First-principles data

According to LDA, MgI₂ [R3̄m] has a hole effective mass mh* harmonically averaged over directions of 0.551 m0.
According to vdW-DF3-opt1, PtMo [Pmma] has a DOS within ~0.2 eV of EF of 0.730 states/eV per atom and a mean magnitude of the group velocity on the Fermi surface of 3.741 10⁵ m/s.
At the HSE06 level, P on the N site in h-BN [P6₃/mmc] shows a zero-phonon line (ZPL) for hole capture at q = -1 of 4.90 eV, a reorganisation energy λ for hole capture by a centre of charge -1 of 0.64 eV, an average phonon energy for hole capture in charge state -1 of 84 meV, a lower bound on the Huang–Rhys factor S for hole capture in charge state -1 of 7.6, a classical hole capture barrier from the configuration coordinate diagram (initial charge -1) of 7.05 eV and a peak emission energy Eem for hole capture at charge -1 (if radiative) of 4.26 eV.
According to r2SCAN with HSE06 band edges, Bi3Ba on amorphous Al2O3 (remark: a learned potential made the glass; doubtful) has an EF − Ev at the interface of 4.82 eV.
At the rev-vdW-DF2 level, α-AuO₂F₆ (at a pressure of 2 GPa) shows a highest spin magnetic moment among all atomic sites of 0.424 μ_B.
According to r2SCAN, Rh₂BaSi₉ [C2/c] has a principal component of the electric field gradient at the barium site of -0.50 ×10²¹ V/m², an electric field gradient asymmetry η at the barium nucleus of 0.73, a magnitude of the Ba quadrupole coupling constant of 2.87 MHz and a max. NQR freq. (Ba) of 1.56 MHz.
According to r2SCAN, MnCaF₆ [R3̄m] has a magnetic moment per atom of 0.4 μ_B/atom.
At the r2SCAN+rVV10 level, TiRb₂SeS₂ [Cmcm] shows a c-axis hole mass mh,c of 0.38 m0, a b-axis hole mass mh,b of 0.96 m0 and a hole effective mass along [100] of 16 m0.
According to r2SCAN+U, RbNa2UBr6 [R3] has a magnetic moment at the U site of 2.79 μ_B.
According to r2SCAN+rVV10, Zn₄MgO₅(112̄1) surface [P3m1] (remark: may be polar) has a surface formation energy of 1.5 J/m2.
At the r2SCAN level, Zn₆ZrMg [Amm2] shows a bulk modulus K of 90 GPa.
According to r2SCAN, CrBaLi₃N₃ [R3̄] has a CBM effective mass of 4.60 m0.
At the r2SCAN level, LaY2Sn [Cmcm] shows a bulk modulus K of 49 GPa.
According to r2SCAN, HgRbF₂ [Pm] has a b-axis hole mass mh,b of 0.93 m0, a m* of holes at 8° from the a-axis of 3.7 m0 and a hole effective mass at 8° from the normal to the ab plane of 17 m0.
According to r2SCAN+D3(BJ)-ATM, CdSbO₂Cl [C2/m] has a formation energy per atom of -1.3 eV per atom.
At the r2SCAN+rVV10 level, InCa₂SrN [P4/mmm] shows a plasma energy ħω_p of 2.44 eV, a Fermi velocity vF (rms) of 3.67 ×10⁵ m/s, a bulk resistivity × electron mean free path of 31.9 ×10⁻¹⁶ Ω m², a lowest free-carrier plasma energy of 2.43 eV, a plasma frequency along the direction where it is highest of 2.45 eV and a resistivity–mean free path product along the best axis of 31.4 ×10⁻¹⁶ Ω m².